Task: estimate the r2SCAN+rVV10 with HSE06 band edges result for a ZnSb(100)/t-HfO2(001) stack.
Answer: VBM of ZnSb relative to HfO2 4.11 eV and CBM of ZnSb relative to HfO2 -1.53 eV

Q: What does GFN1-xTB (tight binding) give for CSi7 in Pmm2?
A: The volume per atom is 18.8 Å³/atom.